Computed values

[Boltzmann equation in r2SCAN] Hf3PtN in Pnma, #62, temperature: 300: average relative linewidth ⟨Γ/ω⟩ at 300 K from the r2SCAN phonon Boltzmann equation = 0.86 %, relative coherence contribution to the lattice thermal conductivity at 300 K (BTE, r2SCAN) = 3.96 %